Computed values

Crystal	Symmetry	System	Theory	Seebeck coefficient α for a doping density of 1e+18/cm³ at 900 K [μV/K]	Seebeck coefficient α for a doping density of 1e+19/cm³ at 900 K [μV/K]	Seebeck coefficient α for a doping density of 1e+20/cm³ at 900 K [μV/K]	Seebeck coefficient α for a doping density of 1e+21/cm³ at 900 K [μV/K]
double perovskite Ba2YSbO6	Fm-3m	electrons	r2SCAN with spin–orbit coupling	-624	-428	-250	-112
TiBi2O5	Cmc21	negative charge carriers (e⁻)	HSE06 with spin–orbit coupling	-598	-400	-211	-66
TaInSr2O6	I4/m	hole transport	r2SCAN with spin–orbit coupling	901	702	504	308
AgC2O2	P21/c	holes	r2SCAN with spin–orbit coupling	796	599	401	205